Calculated properties

compound  space group  case  theory  remark  result
Ba4SbPO  I4mm  electrons  r2SCAN + SOC  The undoped crystal's own electrons and holes change the coefficient by 10 μV/K or more up to 10¹⁸ per cm³ at 900 K, and the second set's often at heavier doping and lower temperature too. Those values hang on the gap, and on giving electrons and holes the same relaxation time. r2SCAN usually makes a gap too narrow. HSE06 gives these bands a gap of 1.07 eV  Seebeck coefficient (1e+18 cm⁻³ doping, 300 K) -353 uV/K; Seebeck coefficient (1e+19 cm⁻³ doping, 300 K) -169 uV/K; Seebeck coefficient (1e+20 cm⁻³ doping, 300 K) -51 uV/K
AgReO4  I41/a  holes  r2SCAN + SOC  The holes are so heavy that they may hop rather than move in bands, which the calculation assumes  Seebeck coefficient (1e+18 cm⁻³ doping, 300 K) 796 uV/K; Seebeck coefficient (1e+19 cm⁻³ doping, 300 K) 598 uV/K; Seebeck coefficient (1e+20 cm⁻³ doping, 300 K) 400 uV/K; Seebeck coefficient (1e+21 cm⁻³ doping, 300 K) 201 uV/K
Ba2PtO3  Immm, orthorhombic  electron carriers  HSE06 + SOC  -  Seebeck coefficient (1e+18 cm⁻³ doping, 300 K) -578 uV/K; Seebeck coefficient (1e+19 cm⁻³ doping, 300 K) -381 uV/K; Seebeck coefficient (1e+20 cm⁻³ doping, 300 K) -197 uV/K; Seebeck coefficient (1e+21 cm⁻³ doping, 300 K) -57 uV/K
As2SO6  P21212, orthorhombic  hole transport  HSE06 + SOC  -  Seebeck coefficient (1e+18 cm⁻³ doping, 300 K) 562 uV/K; Seebeck coefficient (1e+19 cm⁻³ doping, 300 K) 364 uV/K; Seebeck coefficient (1e+20 cm⁻³ doping, 300 K) 177 uV/K; Seebeck coefficient (1e+21 cm⁻³ doping, 300 K) 59 uV/K